Calculated properties

rev-vdW-DF2 predicts that CaBiI2 (R-3m) has a magnetization M of 0.00 Bohr magnetons per atom.
rev-vdW-DF2 predicts that NeIn (P-3m1) has a magnetization M of 0.00 Bohr magnetons per atom.
DFT-r2SCAN predicts that Li4ScTaO6 (Immm) has a magnetization M of 0.00 Bohr magnetons per atom.
DFT-r2SCAN gives LiVH3 (R-3c) a magnetization M of 0.00 Bohr magnetons per atom.
DFT-r2SCAN predicts that HfTaP (Pnma) has a magnetization M of 0.00 Bohr magnetons per atom.
r2SCAN+rVV10 gives cadmium carbodiimide (R-3m) a magnetization M of 0.00 Bohr magnetons per atom.
DFT-r2SCAN predicts that Mn8Zn5Al3 (Pm-3m) has a magnetization M of 1.76 Bohr magnetons per atom.
DFT-r2SCAN predicts that ordered Na0.5Li0.5F (Pna21) has a magnetization M of 0.00 Bohr magnetons per atom.